{"formula": "ZnMn₂C", "sg": "R3̄m, No. 166", "xc": "PBEsol", "total magnetic moment per formula unit [μB]": 3.74}
{"formula": "Ir₂Co₃", "sg": "R3̄m, No. 166", "xc": "r²SCAN", "total magnetic moment per formula unit [μB]": 6.89}
{"formula": "In₂CdCu₂Se₅", "sg": "C222₁, No. 20", "xc": "HSE06", "total magnetic moment per formula unit [μB]": 0.00}
{"formula": "Mo₂Nb₇SrNS₁₇", "sg": "Cm, No. 8", "xc": "r²SCAN", "total magnetic moment per formula unit [μB]": 0.00}
{"formula": "Mn₂Nb₃C", "sg": "P4₁32, No. 213", "xc": "r²SCAN", "total magnetic moment per formula unit [μB]": 0.00}
{"formula": "CoNi5O8", "sg": "F-43m", "xc": "HLE17", "remark": "another spin order may be lower", "total magnetic moment per formula unit [μB]": 10.80}
{"formula": "Mn₃CdTe₄", "sg": "R3m, No. 160", "xc": "mBJ", "remark": "another spin order may be lower", "total magnetic moment per formula unit [μB]": 15.00}
{"formula": "MgCu₂SiTe₃S", "sg": "Cm, No. 8", "xc": "HSE06", "total magnetic moment per formula unit [μB]": 0.00}
{"formula": "WNbS₄", "sg": "Pm, No. 6", "xc": "r2SCAN+D4", "total magnetic moment per formula unit [μB]": 0.00}
{"formula": "FeMn₄Sb₄", "sg": "P6₃/mmc, No. 194", "xc": "r²SCAN", "total magnetic moment per formula unit [μB]": 16.88}
{"formula": "CaMgSiS4", "sg": "Pnma", "xc": "r²SCAN", "total magnetic moment per formula unit [μB]": 0.00}
{"formula": "Al₁₃Mg₁₆", "sg": "I4̄3m, No. 217", "xc": "r²SCAN", "total magnetic moment per formula unit [μB]": 0.00}
{"formula": "Ga₂InCo₄Ru", "sg": "I4/mmm, No. 139", "xc": "r²SCAN", "remark": "another spin order may be lower", "total magnetic moment per formula unit [μB]": 3.39}
{"formula": "PtMn₃CaO₆", "sg": "R3̄c, No. 167", "xc": "PBE+U", "total magnetic moment per formula unit [μB]": 0.00}
{"formula": "Ta₃B", "sg": "P3̄m1, No. 164", "xc": "r²SCAN", "total magnetic moment per formula unit [μB]": 0.00}
{"formula": "Ni₄Pd₆RuFe", "sg": "C2/m, No. 12", "xc": "PBEsol", "remark": "doubtful: it relaxed to a cell whose proportions differ from the given one's by over 8%; another spin order may be lower", "total magnetic moment per formula unit [μB]": 8.76}
{"formula": "NiPdPtMn", "sg": "Pmmm, No. 47", "xc": "r²SCAN", "total magnetic moment per formula unit [μB]": 5.25}
{"formula": "Ni₃Mn₃SbP₂", "sg": "P6̄, No. 174", "xc": "PBEsol", "remark": "another spin order may be lower", "total magnetic moment per formula unit [μB]": 7.16}
{"formula": "MoCoNiS₄", "sg": "C2, No. 5", "xc": "r2SCAN+rVV10", "total magnetic moment per formula unit [μB]": 0.64}
{"formula": "Mn₇SrO₁₂", "sg": "Im3̄, No. 204", "xc": "r2SCAN+U", "total magnetic moment per formula unit [μB]": 27.0}
{"formula": "NbLaSe₄", "sg": "P2, No. 3", "xc": "r2SCAN+rVV10", "total magnetic moment per formula unit [μB]": 0.00}
{"formula": "CuPd₄Ni₃", "sg": "P4mm, No. 99", "xc": "r²SCAN", "remark": "the magnetic order is undecided", "total magnetic moment per formula unit [μB]": 3.26}
{"formula": "Ni2TiSi", "sg": "P63/mmc", "xc": "r²SCAN", "total magnetic moment per formula unit [μB]": 0.00}
{"formula": "Li5Cr2H13", "sg": "C2/m", "xc": "r²SCAN", "total magnetic moment per formula unit [μB]": 0.00}
{"formula": "GaMoO₉As₂", "sg": "P4cc, No. 103", "xc": "r2SCAN+U", "total magnetic moment per formula unit [μB]": 0.00}
{"formula": "MoV₂O₆", "sg": "P3̄1m, No. 162", "xc": "BLYP+SOC", "remark": "another spin order may be lower", "total magnetic moment per formula unit [μB]": 3.92}
{"formula": "In₇Li₃P₈", "sg": "I4̄m2, No. 119", "xc": "r2SCAN+rVV10", "total magnetic moment per formula unit [μB]": 0.00}
{"formula": "Ti₄Na₂O₉", "sg": "C2/m, No. 12", "xc": "r²SCAN", "total magnetic moment per formula unit [μB]": 0.00}
{"formula": "Cu₂GeSb₂S₆", "sg": "P4̄2m, No. 111", "xc": "optB86b-vdW", "total magnetic moment per formula unit [μB]": 0.00}
{"formula": "double perovskite ReMnCa₂O₆", "xc": "r2SCAN+U", "total magnetic moment per formula unit [μB]": 4.0}
{"formula": "Mg2Al2Se4S", "sg": "P-3m1", "xc": "rev-vdW-DF2", "total magnetic moment per formula unit [μB]": 0.00}
{"formula": "RuCsRb₂F₆", "sg": "Fm3̄m, No. 225", "xc": "HSE06", "remark": "another spin order may be lower", "total magnetic moment per formula unit [μB]": 1.0}